MACE-MPA-0 (machine-learned potential) gives tetragonal SrCd$_{4}$ (I4/mmm) a unit-cell volume (Z = 2) of 279.6 Å³.
DFT (r2SCAN) gives tetragonal MgPdIn$_{5}$ (P4/mmm) a conventional cell volume (7 atoms) of 162.0 Å³.
DFT (r2SCAN) gives NaZnNb3O9 (R-3) a unit cell volume (hexagonal axes, 84 atoms) of 1005 Å³.
DFT (r2SCAN) gives tetragonal YAu$_{2}$Ge$_{2}$ (I4/mmm) a conventional cell volume (Z = 2) of 197.9 Å³.
r2SCAN+rVV10 predicts that orthorhombic AgAuHgP$_{2}$ (Cmcm) has a cell volume of 419.8 Å³, a number of atoms in the cell of 20 and a volume per atom of 20.99 Å³.
DFT-PBEsol gives orthorhombic Mn$_{2}$PtPd (Pmmm) (remark: not the ground state) a cell volume (Z = 1) of 57.67 Å³.
DFT-PBEsol gives AgAlS2 (Pna21) a conventional cell volume (Z = 4) of 331.7 Å³ and a volume per atom of 20.73 Å³.
PET-MAD-S 1.6 (machine-learned potential) predicts that orthorhombic Ca$_{3}$SiO (Pnma) has a volume of the unit cell (20 atoms) of 414.8 Å³.
PBE+D3(BJ) gives hexagonal In$_{2}$SeS (P-6m2) a cell volume V of 223.4 Å³ and a number of formula units Z of 2.
DFT (r2SCAN) gives FrK3I4 (Cmmm) a cell volume V (16 atoms) of 787.9 Å³.
PBE0 gives K8Li8Pb7TiF48 (P312) a volume of the conventional unit cell (Z = 1) of 1192 Å³.
vdW-DF3-opt2 gives tetragonal BaAg$_{2}$GaS$_{4}$ (I-42m) a unit cell volume of 362.6 Å³ and a number of atoms in the cell of 16.
DFT-PBEsol gives orthorhombic PtSn$_{4}$ (Ccce) a unit cell volume of 468.8 Å³ and a number of formula units Z of 4.
DFT-PBEsol predicts that SrCuP (P63/mmc) has a cell volume of 120.4 Å³ and a number of atoms in the cell of 6.
hybrid DFT (HSE06) gives hexagonal BaAu$_{5}$ (P6/mmm) a conventional cell volume (Z = 1) of 134.3 Å³.
OFR2 predicts that orthorhombic MgCd$_{2}$SeTe$_{2}$ (Imm2) has a cell volume V of 377.2 Å³ and a number of formula units Z of 2.
DFT (r2SCAN) predicts that tetragonal ordered CrTe$_{0.5}$Se$_{0.5}$ (P4/mmm) has a unit cell volume (4 atoms) of 85.76 Å³.
DFT (r2SCAN) gives orthorhombic Ba$_{2}$FeO$_{3}$ (Immm) a volume of the conventional unit cell of 210.0 Å³ and a number of formula units Z of 2.
DFT (r2SCAN) predicts that monoclinic Mo$_{2}$SbSe$_{2}$ (P2$_{1}$/m) has a volume of the conventional unit cell of 203.0 Å³, a number of atoms in the cell of 10 and a volume per atom of 20.30 Å³.
DFT (r2SCAN) gives rhombohedral Co$_{3}$Rh$_{4}$Pt (R-3m) a unit cell volume (hexagonal axes) of 315.8 Å³, a number of formula units Z of 3 and a volume per atom of 13.16 Å³.
DFT-PBEsol predicts that orthorhombic CaTi$_{2}$N$_{3}$ (Immm) has a unit-cell volume of 139.3 Å³ and a number of formula units Z of 2.
PET-OMAD-S (machine-learned potential) predicts that tetragonal In$_{2}$Ga$_{2}$P$_{3}$As (P-4m2) has a unit-cell volume (8 atoms) of 186.4 Å³ and a volume per atom of 23.30 Å³.
r2SCAN+rVV10 predicts that trigonal InGeS (P3m1) has a unit-cell volume of 157.3 Å³ and a number of atoms in the cell of 6.
DFT (r2SCAN) gives orthorhombic Hf$_{2}$SnGeO$_{8}$ (Cmm2) a unit cell volume of 278.7 Å³ and a number of formula units Z of 2.